Cr₈C₇P [No. 5] | r2SCAN meta-GGA | unit cell volume (Z = 2): 273.0 Å³